Calculated properties

Task: estimate the DFT-r2SCAN result for beta-titanium(III) chloride (bands: r2scan).
Answer: frontier d-band width W 3.79 eV, magnitude of the largest tight-binding hopping matrix element of the frontier d bands 0.681 eV and energy spread of the frontier d-orbital levels 1.74 eV